| Formula | Symmetry | System | Functional | Remark | Result | experiment |
|---|---|---|---|---|---|---|
| YTaO4 | Pmn21 | neutral Y vacancy, 24-atom cell | r2SCAN+D3(BJ)-ATM | doubtful | calculated widest band gap in the vicinity of the Fermi level 1.814 eV | undoped YTaO4 (phase not stated): optical gap 5.0 eV (luminescence excitation spectrum) |
| Cs3Li2Br5 | Cm | S on the Br site (SBr) (3-fold site), site fraction 1/15 | GW (G0W0 from r2SCAN) | doubtful | calculated widest band gap in the vicinity of the Fermi level 3.080 eV | - |
| MgScGaS4 | Imma | O on the S site (OS) (next to 1 Ga, 1 Mg and 2 Sc), site fraction 1/16 | LC-ωPBE | - | calculated widest band gap in the vicinity of the Fermi level 6.290 eV; calculated electronic gap between occupied and empty levels 6.290 eV | - |
| La2Zr2O5Te2 | I4/mmm | neutral O vacancy (4-fold site), 33-atom cell | DD-RSH-CAM+SOC | - | calculated widest band gap in the vicinity of the Fermi level 1.759 eV; calculated electronic gap between occupied and empty levels 1.759 eV | - |
| C3NH5Br | - | I on the Br site (IBr) in a sheet, 16.7% I substitution | sX-LDA | doubtful: the cell isn't fully relaxed | calculated widest band gap in the vicinity of the Fermi level 4.382 eV; calculated electronic gap between occupied and empty levels 4.382 eV | - |
| ilmenite-type LN | - | - | GW (G0W0 from r2SCAN) | - | calculated widest band gap in the vicinity of the Fermi level 5.994 eV; calculated electronic gap between occupied and empty levels 5.994 eV | LiNbO3 (R3c): band gap 4.0 eV (approximate value) |
| Cs2CdNiF6 | Fm-3m | - | evGW@r2SCAN | not the ground state | calculated widest band gap in the vicinity of the Fermi level 7.128 eV; calculated electronic gap between occupied and empty levels 7.128 eV | - |
| wurtz-kesterite CZSiS | - | Ge on the Si site (GeSi), site fraction 1/4 | HSE06 hybrid DFT | - | calculated widest band gap in the vicinity of the Fermi level 2.607 eV; calculated electronic gap between occupied and empty levels 2.607 eV | undoped Cu2ZnSiS4 (orthorhombic, wurtzite-derived, Pmn21): band gap 3.04 eV |
| RbGaBiH | P3m1 | neutral H vacancy (VH), 36 atoms/cell | HSE06 hybrid DFT | doubtful: the moment doesn't fit the electron count, so bands are partly filled on this k-mesh | calculated widest band gap in the vicinity of the Fermi level 0.202 eV; calculated electronic gap between occupied and empty levels 0.000 eV; total spin magnetic moment of the cell 0.750 μ_B; highest spin moment of any atom 0.146 μ_B | - |
| Al2PSb | Cm | - | rSCAN | - | calculated widest band gap in the vicinity of the Fermi level 1.048 eV; calculated electronic gap between occupied and empty levels 1.048 eV | - |
| stannite-type Cu2ZnSiTe4 | - | Hg on the Cu site (HgCu), 10% Hg substitution | HSE06 hybrid DFT | - | calculated widest band gap in the vicinity of the Fermi level 0.966 eV; calculated electronic gap between occupied and empty levels 0.000 eV | undoped Cu2ZnSiTe4 (tetragonal, I-42m): band gap 1.47 eV |
| Sr2AlO3H | I4mm | neutral Al vacancy (VAl), 35 atoms/cell | DFT-LDA | doubtful: the moment doesn't fit the electron count, so bands are partly filled on this k-mesh | calculated widest band gap in the vicinity of the Fermi level 3.522 eV; calculated electronic gap between occupied and empty levels 0.000 eV | - |